We ran DFT-r2SCAN on Co3Se2Te2 [#12] and found that its energy above hull is 68 meV/atom, its cohesive energy is 3.57 eV/atom, its states at Fermi level is 0.33 per eV per atom, its unenhanced Sommerfeld coefficient is 5.39 mJ/(mol K²), its density is 7.50 g/cm³ and its formation energy with spin-orbit coupling is -0.174 eV/atom.